Computed values

1. alpha-dicerium trisulfide in Pnma: DFT-r2SCAN J_s 0.19 T, degree of spin polarisation at the Fermi energy 89 %
2. Br6Li2Np in P-31m: r2SCAN+rVV10 J_s 0.14 T